Computed values

crystal; symmetry; case; theory; result
La3CAs; Pm-3m, No. 221; -; DFT (r2SCAN); "DOS near EF (about ±0.2 eV) 0.693 states/eV per atom; polarization-averaged intraband plasma energy 4.386 eV; directionally averaged resistivity–mean free path product 13.95 10⁻¹⁶ Ω m²"
W3Ge; I4/mmm, No. 139; face: (0 0 1); r2SCAN+rVV10; A({001})/A_total from the Wulff construction 51 %
C17H10FN3O2; P-1, No. 2; -; r2SCAN+rVV10; "convex hull distance ΔE_hull 315 meV/atom; cohesive energy of the solid 5.42 eV/atom; density ρ 1.62 g/cm3"
Imm2 Cu2GeTe3(010) on Cmcm ZrSi2(021); -; -; r2SCAN+rVV10; "W_sep 1.16 J/m²; shortest interfacial contact distance 2.26 Å; work function difference (Cu2GeTe3 minus ZrSi2) -0.29 eV"